At the r2SCAN+rVV10 level, ScPt3 (100) [Pm-3m] deposited on vanadium (100) [Im-3m] shows a work of separation of 5.40 J/m², a shortest distance across of 2.45 Å and a contact potential of 1.42 eV.